Compound & Space group & Functional & Remark & Formation energy per atom [eV atom⁻¹] & lab value \\
\hline
Nb$_3$Zn & Pm$\bar{3}$n & r²SCAN & - & 0.0 & - \\
Cu$_4$CdZnO$_8$ & F$\bar{4}$3m & r²SCAN & - & -0.8 & - \\
NaAgSeTe2 & C2/c & PBEsol & - & -0.2 & - \\
Sr$_2$CaAgN & P4/mmm & r²SCAN+rVV10 & - & -0.5 & - \\
Ca$_8$Sb$_4$H$_2$O & I4/mmm & r²SCAN & - & -1.4 & - \\
Ho$_2$Ni$_2$Sn & P4/mbm & r²SCAN & - & -0.6 & - \\
BiAlTeCl$_4$ & I$\bar{4}$ & r²SCAN+rVV10 & - & -1.4 & - \\
K$_3$Pu(BO$_3$)$_2$ & C2/m & r²SCAN+U & - & -2.7 & - \\
Ba$_2$Ag$_6$As$_5$ & I4/mmm & r²SCAN & - & -0.4 & - \\
SrZnCmRuO$_6$ & Pc & r²SCAN & - & -2.3 & - \\
aluminum orthoborate & Cc & r²SCAN & - & -2.9 & - \\
AgTaS$_3$ & Cc & r²SCAN & - & -0.8 & - \\
Ta$_8$NbMo$_2$ & C2/m & r²SCAN & - & -0.1 & - \\
Ta$_3$CoB$_3$ & Cmcm & r²SCAN & - & -0.8 & - \\
YCo$_3$Ni$_2$ & P6/mmm & r²SCAN & - & -0.1 & - \\
ZnCd$_2$O$_3$ & Cc & MACE-MPA-0 (machine-learned potential) & - & -1.3 & - \\
MoCu5 & Cmmm & BLYP & doubtful: it includes the strain energy of another functional's geometry & 0.3 & - \\
Mn$_3$SiBi$_2$ & P$\bar{1}$ & r²SCAN+rVV10 & - & -0.1 & - \\
Ra$_2$CoNbO$_6$ & I4/mmm & r²SCAN+U & - & -2.7 & - \\
copper antimony ditelluride & Amm2 & r²SCAN & - & 0.0 & - \\
Rb$_3$Sr$_2$NpO$_6$ & C2/m & r²SCAN+U & - & -2.6 & - \\
La$_3$GeSb & Cmcm & r²SCAN+rVV10 & - & -1.0 & - \\
LaCuPF & P4/nmm & r²SCAN & - & -2.2 & - \\
Cs2VCl3F & Immm & r²SCAN+U+rVV10 & - & -2.3 & - \\
CaCoPH & R$\bar{3}$m & r²SCAN & - & -0.6 & - \\
YPt$_2$Zn & P4/mmm & r²SCAN & - & -0.9 & - \\
KAgCoCl$_5$ & C2/c & r²SCAN+U+rVV10 & - & -1.1 & - \\
CaCo$_2$Si$_2$ & I4/mmm & r²SCAN & - & -0.5 & - \\
Cs2B2S3O13 & P21/c & r²SCAN & - & -1.9 & - \\
sulfur & C222$_1$ & r²SCAN+rVV10 & - & 0.0 & S (β (monoclinic), P21/c): formation enthalpy 0.3 kJ/mol \\
BiCdO$_2$Cl & P2$_1$/m & PBEsol & - & -1.2 & - \\
nickel(III) phosphate & P2$_1$/c & r²SCAN+U & - & -1.7 & - \\